Simulation summary

According to r2SCAN, K₃NaSn₃Se₈ (P4/nbm) has a crystal cohesive energy of 3.17 eV per atom.

At the r²SCAN+SOC level, PbHg₄F₁₀ (I4/m) shows an energy separation of the spin-split valence bands of 0.00 meV, a coefficient α of the SOC-induced valence-band spin splitting of 0.00 eV Å, a conduction-band spin splitting of 0.00 meV and a conduction-band spin-splitting coefficient α of 0.00 eV Å.

At the HSE06 level, Am6WO12 (R-3) shows a computed smallest direct band-gap energy E_g,dir of 2.16 eV.

According to r²SCAN+rVV10, a film of PbF₂(111) [Fm3̄m] on Al₂O₃(0001) [R3̄c] has a work of separation of 1.46 J/m^2, a shortest interfacial contact distance of 1.79 Å and an interface dipole of -0.204 eV.

At the r2SCAN level, BiCrO₄Cl (C2/m) shows a ΔE_hull of 0.0 meV per atom, a cohesive energy of 4.22 eV per atom, a ρ_calc of 4.98 g/cm3 and a formation energy with SOC of -1.514 eV per atom.

According to r2SCAN, FePd2Au (P4/mmm) has a C11 of 234 GPa, a C12 of 129 GPa, a C13 of 156 GPa, a C33 of 241 GPa, a C44 of 95.9 GPa and a C66 of 73.4 GPa.

At the r2SCAN level, MgCu₆Al₆ (Immm) shows a computed bandgap of 0.00 eV.

At the r²SCAN shifted to the HSE06 gap level, AgInO(SO4) (C2/c) shows a refractive index in the long-wavelength limit of 1.78, a high-frequency dielectric constant ε_∞ of 3.17, a real refractive index (589 nm) of 1.80, a Δn (long-wavelength limit) of 0.059, a Δn at 589 nm of 0.064 and an Abbe coefficient of 44.

At the r²SCAN+U level, MnV₂(PO₄)₃ (C2/c) shows a logarithmic derivative of the magnetic moment with respect to volume of 0.23 and a bulk modulus of 147 GPa.

At the r²SCAN+rVV10 level, Ni₂TeS₂ (P1̄) shows a ρ_calc of 5.95 g/cm3, an energy relative to competing phases of 50 meV per atom, a cohesive energy of 4.07 eV per atom and an electronic density of states at the Fermi level N(E_F) of 0.44 per eV per atom.

At the r²SCAN+U level, Co₂Fe₃Sb(PO₄)₆ (P1) shows a ΔE_hull of 23 meV per atom, a ρ_calc of 3.70 g/cm3 and a formation energy with SOC of -2.132 eV per atom.

According to r2SCAN, Cd2Zn (Fm-3m) has a ρ_calc of 7.50 g/cm3, an energy relative to competing phases of 64 meV per atom, a cohesive energy of 1.14 eV per atom and an electronic density of states at the Fermi level N(E_F) of 0.34 per eV per atom.

According to MACE-MPA-0 (machine-learned potential), Ga3Te2 (C2/m) has a mean atomic volume of 25.6 Å3/atom.

At the r2SCAN level, Y₂ZrRhPt₂Zn₃ (Amm2) shows a spectral position of the reflectivity minimum of 480 nm and a R_min at the reflectivity dip of 44 %.

At the HSE06+SOC level, the In₀.₁₈₇₅Ga₀.₈₁₂₅As₀.₂₅Sb₀.₇₅–AlAs heterointerface, strained to In₀.₉₃₇₅Al₀.₀₆₂₅P (001) shows a conduction-band edge of AlAs above that of In₀.₁₈₇₅Ga₀.₈₁₂₅As₀.₂₅Sb₀.₇₅ of 0.0208 eV, a valence-band edge of In₀.₁₈₇₅Ga₀.₈₁₂₅As₀.₂₅Sb₀.₇₅ above that of AlAs of 1.20 eV, a computed band gap E_g of In₀.₁₈₇₅Ga₀.₈₁₂₅As₀.₂₅Sb₀.₇₅ of 0.459 eV and a computed band gap E_g of AlAs of 1.68 eV.

At the r2SCAN level, HP2-SiS₂ shows a Pugh's ductility index (B/G) of 1.58, a longitudinal acoustic velocity of 4.47 km s⁻¹, a shear wave velocity of 2.62 km s⁻¹, a Debye velocity of 2.91 km s⁻¹, a θ_Debye of 305 K and a minimum lattice thermal conductivity κ_min of 0.67 W/(m K).

According to r2SCAN, Ba₃WO₆ (P1̄) has an electron DOS effective mass of 1.4 m₀, a conduction-band effective DOS at 300 K of 4.2e+19 cm⁻³, a spacing of the two lowest CBs of 0.12 eV, an effective mass of a hole (m*_h) of 4.5 m₀, a hole density-of-states effective mass of 7.6 m₀ and an effective density of states in the valence band at 300 K of 5.2e+20 cm⁻³.

At the HSE06 level, Sr₂ZnReO₆ (P2₁/c) shows a magnitude of the largest Re magnetic moment within atomic spheres of 0.43 Bohr magnetons.

At the optB88-vdW level, ZrTiNi₄Te₆ (Pm) (remark: doubtful: it includes the strain energy of another functional's geometry) shows a formation enthalpy of -0.42 eV per atom.

According to r²SCAN+U, RbLiNpBr₅ (C2/c) has a main component V_zz of the EFG tensor at Rb of 4.08 ×10²¹ V/m², an EFG asymmetry parameter η at the Rb site of 0.26, an absolute value of the nuclear quadrupole coupling constant of rubidium of 13.2 MHz, a highest pure quadrupole resonance frequency of rubidium of 6.65 MHz, a main component V_zz of the EFG tensor at Li of 0.026 ×10²¹ V/m² and an EFG asymmetry parameter η at the Li site of 0.71.

At the r2SCAN level, CaCeH₅ (I4₁md) shows a Ce 5d orbital occupancy per atom of 2.0, a centre of gravity of the occupied Ce 5d states with respect to the Fermi energy of -3.81 eV, a Ce 4f orbital occupancy per atom of 1.1, a H 1s orbital occupancy per atom of 1.3 and a centre of gravity of the occupied H 1s states with respect to the Fermi energy of -3.79 eV.

According to r²SCAN with HSE06 band edges, antisite Zr on the Rh sublattice (Zr_{Rh}) in NaRhZrO₄ (Imma) has a ZPL energy for hole capture by the 0 charge state of 1.95 eV and a classical barrier ΔE_b for non-radiative hole capture in the 0 charge state of 0.07 eV.

At the HSE06 level, Ba2Ca(BO3)2 (C2/m) shows a high-frequency dielectric constant ε_∞ of 3.10, a refractive index (RI) of 1.76, a birefringence magnitude of 0.104, a sub-gap reflectivity R of 0.076 and an electronic polarisability of 15.0 Å³ per formula unit.

At the r2SCAN level, Na₂CeTiS₄ (P2/m) shows a Ce 5d orbital occupancy per atom of 1.9, a Ce 4f orbital occupancy per atom of 1.2, a centre of gravity of the occupied Ce 4f states with respect to the Fermi energy of -0.51 eV, a Ti 3d orbital occupancy per atom of 2.5, a centre of gravity of the occupied Ti 3d states with respect to the Fermi energy of -2.62 eV and a S 3p orbital occupancy per atom of 4.9.

According to r2SCAN, Ca₂RhAg₃ (R3̄m) has a small-sphere absorption in water over the 400–700 nm range of 21 μm²/μm³ and a small-sphere absorption in water over the 700–1350 nm range of 5.8 μm²/μm³.

According to r2SCAN, MnNi₄Ga (C2/m) has a formation enthalpy of -0.21 eV per atom.

According to r2SCAN, Y₃AgAl₂ (P4/mmm) has a free-carrier plasma frequency of 3.04 eV, a Fermi-surface rms average of v_F of 3.74 ×10⁵ m/s, an interconnect figure of merit ρλ of 22.4 ×10⁻¹⁶ Ω m², a ħω_p,min of 2.99 eV, a largest principal value of ω_p of 3.15 eV and a figure of merit ρλ along the optimal transport axis of 21.3 ×10⁻¹⁶ Ω m².

According to r²SCAN+U, FrLiWO₄ (I4̄) has a valence-band hole effective mass within the ab plane of 5.1 m₀ and a hole effective mass along the c axis of 5.7 m₀.

According to r²SCAN+rVV10, K₃AsS₄ (Pnma) has a C44 of 11.1 GPa, a C55 of 9.8 GPa and a C66 of 16.2 GPa.

At the PBEsol level, AlIn₂N₂P (P3m1) shows a mean atomic volume of 16.5 Å3/atom.

At the r²SCAN shifted to the HSE06 gap level, BaZnGaF₇ (P2₁/c) shows a refractive index in the long-wavelength limit of 1.51, a high-frequency dielectric constant ε_∞ of 2.27, a real refractive index (589 nm) of 1.51, a Δn (long-wavelength limit) of 0.012, a Δn at 589 nm of 0.012 and an Abbe coefficient of 100.

According to r2SCAN, LaMgAu4Al2 (R-3m) has an absolute value of the nuclear quadrupole coupling constant of magnesium of 2.67 MHz, a highest pure quadrupole resonance frequency of magnesium of 0.801 MHz, a main component V_zz of the EFG tensor at Al of 0.86 ×10²¹ V/m², an EFG asymmetry parameter η at the Al site of 0.00, an absolute value of the nuclear quadrupole coupling constant of aluminum of 3.04 MHz and a highest pure quadrupole resonance frequency of aluminum of 0.913 MHz.